ordered Sn0.1Si0.9 [C2/m] / DFT (r2SCAN) / unit cell volume 854.0 Å³ / number of atoms in the cell 40
tetragonal YNbO4 / SevenNet-l3i5 (machine-learned potential) / unit cell volume 308.6 Å³ / number of atoms in the cell 24
Cd4Hg2STe5 [P3m1] / Stillinger-Weber (force field) / cell volume V (12 atoms) 386.7 Å³
B2 YZn / PET-OMAD-S (machine-learned potential) / volume of the unit cell (Z = 1) 43.65 Å³
Cs2AgPbBr3Cl3 [Fmm2] / SevenNet-0 (machine-learned potential) / unit cell volume 1412 Å³ / number of formula units Z 4 / volume per atom 35.30 Å³
Nb4AlC3 [P63/mmc] / DFT (r2SCAN) / unit-cell volume 207.5 Å³ / number of atoms in the cell 16
BaCa2FeTe4Br [I4/mcm] / DFT (PBE) / volume of the conventional unit cell 1134 Å³ / number of formula units Z 4 / volume per atom 31.51 Å³
K2CO3 [P63/mmc] / DFT (r2SCAN) / unit-cell volume (12 atoms) 194.8 Å³ / volume per atom 16.23 Å³
OsRuSb4 [P2/m] / OFR2 / volume of the conventional unit cell 127.6 Å³ / number of formula units Z 1
P4S9 [P21/c] / r²SCAN+D4 / volume of the conventional unit cell (52 atoms) 1313 Å³ / volume per atom 25.26 Å³
CsAg2Cl2I [P21/m] / PET-MAD-S 1.6 (machine-learned potential) / volume of the conventional unit cell 402.7 Å³ / number of atoms in the cell 12
Hf5Au3 [P4/mmm] / DFT (r2SCAN) / cell volume (Z = 1) 160.2 Å³